Formula  Space group  Functional  Unit cell volume (Z = 4) [Å³]
Pd<sub>3</sub>AsS<sub>5</sub>  P2<sub>1</sub>2<sub>1</sub>2<sub>1</sub>  r²SCAN  668.2